DFT results

- ScBa₂AsS₃O₃ in Fmm2, no. 42: r2SCAN average distance from S to its 2 nearest neighbors 2.557 angstrom